First-principles data

formula; space group; case; theory; remark; result; experimental value
AlSr2NbO6; P4/mmm; -; MACE-MPA-0 (machine-learned potential); -; ΔE_f -3.05 eV per atom; -
Cs2PoI6; Fm-3m; -; r2SCAN+rVV10; -; "NN Po–I separation 3.00 angstrom; NN Cs–I separation 4.17 angstrom"; -
WC-type MoP(10-10)/cubic PbSe(100); -; -; r2SCAN+rVV10; this method failed a lab check: work of separation; separation work 0.89 J/m²; -
chalcopyrite ZnSiP2; -; -; HSE; -; theoretical energy gap 2.03 eV; band gap 2.07 eV (chalcopyrite)
C13H13CuN3O3; P2_1; -; r2SCAN+rVV10; -; "effective hole mass parallel to a 1.8 m_0; b-axis hole mass m_h,b 2.6 m_0"; -
Ta2MoPd; P4/mmm; -; r²SCAN; -; "interband ε_2 at 3 eV 21; interband ε_2 at 5 eV 15"; -
Ba3SrIrO6; R-3c; (11-20) surface, ending in 2 Ba over 2 O; r²SCAN; -; magnetic moment within the atomic spheres of the uppermost Ir atoms 0.45 μB; -
BaLa2Co (11-20) surface; P-3m1; film thickness 4.1 Å; r²SCAN; -; density of states N(E) averaged over approximately E_F ± 0.2 eV 1.440 states/eV per atom; -
La3Nb2N6; I4/mmm; -; r²SCAN; -; "average second-order on-site IFC of La atoms 137 N/m; average second-order on-site IFC of Nb atoms 384 N/m; average second-order on-site IFC of N atoms 173 N/m"; -
tetragonal CdZnTe2(100) [zincblende (110)] covered by cubic CdTe(110), fit 3; -; -; r2SCAN+rVV10; this method missed its lab check; "valence-band edge of the film above that of the substrate -0.17 eV; conduction-band edge of the film above that of the substrate -0.36 eV"; -
Sr5Mg4Ga; P4/mmm; -; r²SCAN; -; "CIELAB lightness L* 82; color coordinate a* -6; colour coordinate b* 3; CIELAB chroma C* 7"; -
Ca3InN3; Cmcm; -; r²SCAN; -; ΔE_f -0.76 eV per atom; -
ordered ZnGe0.5Si0.5As2; I-42m; -; r²SCAN; -; "Ge quadrupolar coupling constant C_Q (absolute value) 3.44 MHz; highest Ge NQR frequency 0.574 MHz; Si-site V_zz -0.011 ×10²¹ V/m²; asymmetry parameter η of the Si EFG tensor 0.00; As-site V_zz -20.2 ×10²¹ V/m²; asymmetry parameter η of the As EFG tensor 0.73"; -
Hg4SSe3; Amm2; -; MACE-MPA-0 (machine-learned potential); -; "G_H 12.71 GPa; modulus of elasticity (Hill average) 34.58 GPa; Poisson's ratio (Voigt–Reuss–Hill average) 0.361; longitudinal sound velocity v_l (polycrystalline) 2.808 km s⁻¹; polycrystalline transverse sound velocity 1.311 km s⁻¹; θ_D^el 141.3 K"; -
C30H28Co2N6O10; P-1; -; r2SCAN+rVV10; -; NN Co–O separation 2.01 angstrom; -
a-Si-Al-O (cation ratio Si:Al = 62:38); -; -; r²SCAN; a learned potential made the glass; DC dielectric constant 4.983; -
K2Zn(SO4)2·6H2O Tutton salt; -; -; r²SCAN; -; "K 3p orbital occupancy per atom 6.0; occupied K 3p band center relative to the valence band maximum -10.98 eV; Zn 3d orbital occupancy per atom 10; occupied Zn 3d band center relative to the valence band maximum -3.33 eV; H 1s orbital occupancy per atom 0.4; occupied H 1s band center relative to the valence band maximum -6.86 eV"; -
Sr2PdAu3Zn4; P-4m2; -; r²SCAN; -; "CIELAB lightness L* 86; color coordinate a* 1; colour coordinate b* 3; CIELAB chroma C* 3"; -
RbCd4Bi3; P4/mmm; (102) surface; r²SCAN; -; E_surf 0.24 J/m²; -
Ca2LaNi2; C2/c; -; r²SCAN; metallic, and in good metals electrons carry most of the heat; "ratio of bulk modulus to shear modulus 2.50; speed of sound (longitudinal) 3.40 km s⁻¹; S-wave velocity V_S 1.74 km s⁻¹; mean sound speed 1.95 km s⁻¹; Debye characteristic temperature 196 K; lower limit of lattice thermal conductivity 0.44 W m⁻¹ K⁻¹"; -
cubic TiAl3; -; single ruthenium impurity atom; r²SCAN; "it replaces Al; with a chemical potential of -0.22 eV for the replaced atom"; solution energy referenced to the solute's elemental chemical potential -1.92 eV; -
YCuOSe; P4/nmm; point defect Nd_Y, in the growth environment that most promotes this defect; r2SCAN with HSE06 band edges; -; E_f(q = 0, E_F = E_VBM) -0.01 eV; -
KBr; Pm-3m; evaluated at temperature T = 300 K; r2SCAN+rVV10; -; "cubic anharmonic force as a percentage of the harmonic force at classical thermal displacements 25; percentage share of four-phonon interactions in the scattering of heat-conducting phonons 26; coherences' conductivity κ_C as a percentage of total lattice thermal conductivity 7"; -
Sr2Ag3Zn4In; P-4m2; -; r²SCAN; -; "Fermi-level DOS projected onto Sr 4d orbitals (per eV per Sr atom) 0.85; Fermi-level DOS projected onto Ag 4d orbitals (per eV per Ag atom) 0.045; Fermi-level DOS projected onto Zn 3d orbitals (per eV per Zn atom) 0.007; Fermi-level DOS projected onto In 5s orbitals (per eV per In atom) 0.045; Fermi-level DOS projected onto In 5p orbitals (per eV per In atom) 0.74"; -